HSE06 hybrid DFT run on cubic Sn₂K₂O₃ finished: calculated band-gap energy = 1.85 eV
r2SCAN meta-GGA run on AlGaMn₄ (P-1, no. 2) finished: rms displacement of Al along the a axis at 298 K = 0.081 Å, rms displacement of Al along the b axis at 298 K = 0.081 Å, rms vibrational amplitude of aluminum in the c direction at 298 K = 0.084 Å
GGA-PBEsol run on Cd₃Pd₂Mg (P6/mmm, no. 191) finished: electronic density of states near the Fermi level (within about 0.2 eV) = 0.391 states/eV per atom, arithmetic mean of the Voigt and Reuss shear moduli = 26.73 GPa, Young's modulus (Voigt–Reuss–Hill average) = 72.97 GPa, C11 = 104.9 GPa, C12 = 73.53 GPa, C13 = 72.99 GPa
MS1 run on AgPdSrBa (Amm2, no. 38) finished: electronic density of states near the Fermi level (within about 0.2 eV) = 0.510 states/eV per atom, average vF = 4.942 10⁵ m/s